DFT results

We ran r2SCAN on CaLaPd8B2 (space group P6/mmm) and found that its plasma frequency is 4.08 eV, its rms Fermi velocity is 5.69 ×10⁵ m/s, its resistivity times mean free path is 17.8 ×10⁻¹⁶ Ω m², its lowest plasma frequency is 3.57 eV, its highest plasma frequency is 4.93 eV and its resistivity times mean free path along best axis is 13.0 ×10⁻¹⁶ Ω m².
We ran r2SCAN+U on Sr4MnRe2O12 (space group R-3m) and found that its distance to the next valence band of its spin is 0.00 eV.
When Co2CrRh9 (space group P4/mmm, #123) is calculated with r2SCAN, the nearest neighbours (Rh–Rh) is 2.64 Å, the nearest neighbours (Co–Rh) is 2.65 Å and the nearest neighbours (Cr–Rh) is 2.67 Å.
We ran PBEsol+SOC on PuB12 (space group Fm-3m) and found that its net magnetic moment is 0.28 μB/atom.